compound, symmetry, functional, result
indium hafnium nitride (In2Hf7N8), P-3m1, DFT (r2SCAN), unit cell volume (17 atoms) 230.0 Å³
silver orthoarsenate, R3c, hybrid DFT (HSE06), "volume of the conventional unit cell (hexagonal axes, Z = 6) 712.8 Å³"
In5PAs3Sb, Cm, DFT (r2SCAN), volume of the unit cell (20 atoms) 583.1 Å³; volume per atom 29.15 Å³
Al3B2P3Sb2, R3m, MACE-MPA-0 (machine-learned potential), volume of the unit cell (hexagonal axes) 596.0 Å³; number of formula units Z 3; volume per atom 19.87 Å³
Cd5S2Se3, R3m, BLYP+D3, cell volume (hexagonal axes) 812.6 Å³; number of formula units Z 3
Rb-Au compound RbAu5, P6/mmm, DFT (LDA), unit cell volume (Z = 1) 123.4 Å³
Ga3P2As, I-4m2, GFN1-xTB (tight binding), cell volume (12 atoms) 275.5 Å³
Ba2CuO4, I4/mmm, DFT (r2SCAN), unit cell volume (Z = 2) 207.5 Å³; volume per atom 14.82 Å³